Formula; Symmetry; Case; Functional; SCPH atomic volume at 300 K using a machine learning interatomic potential [Å3/atom]; MLP-based SCPH phonon entropy Sph at 300 K [J/(mol K)]
Li₂TlInO₄; I4̄m2; temperature: 300; PET-OMAD, anharmonic (SCPH), at 300 K (on a structure that the potential relaxed and DFT didn't); 11.74; 189.6
WNiB₂; Pnma; temperature: 300; PET-OMAD, anharmonic (SCPH), at 300 K, on a structure that the potential relaxed and DFT didn't; 9.13; 73.6